First-principles data

glassy ZrSiO (atomic ratio Zr:Si:O = 16.7:16.7:66.7), Si-site Fe (Fe<sub>Si</sub>), site-averaged by DFT-HSE06 (remark: this method missed its lab check; a learned potential made the glass; only 2 of 6 sites gave a value) -> vertical trap level above the valence band edge for q = 0 → +1 -0.20 eV, vertical trap depth below the conduction band edge for q = 0 → +1 5.87 eV, vertical trap level above the valence band edge for q = -3 → -2 3.96 eV, vertical trap depth below the conduction band edge for q = -3 → -2 1.54 eV
glassy TaO (atomic ratio Ta:O = 28.6:71.4), F interstitial (F<sub>i</sub>), site-averaged by DFT-HSE06 (remark: this method missed its lab check; a learned potential made the glass) -> vertical trap level above the valence band edge for q = 0 → -1 2.57 eV, vertical trap depth below the conduction band edge for q = 0 → -1 2.33 eV
amorphous HfO2, Se on Hf's site, mean over sites by DFT-HSE06 (remark: this method missed its lab check; a learned potential made the glass) -> vertical trap level above the valence band edge for q = +2 → +1 4.62 eV, vertical trap depth below the conduction band edge for q = +2 → +1 1.06 eV, vertical trap level above the valence band edge for q = +1 → 0 2.63 eV, vertical trap depth below the conduction band edge for q = +1 → 0 3.03 eV, vertical trap level above the valence band edge for q = -1 → 0 1.32 eV, vertical trap depth below the conduction band edge for q = -1 → 0 4.33 eV
glassy GeO (atomic ratio Ge:O = 33.3:66.7), Ge-site Ir (Ir<sub>Ge</sub>), site-averaged by DFT-HSE06 (remark: this method missed its lab check; a learned potential made the glass; often inside a band) -> vertical trap level above the valence band edge for q = -1 → -2 5.99 eV, vertical trap depth below the conduction band edge for q = -1 → -2 -0.75 eV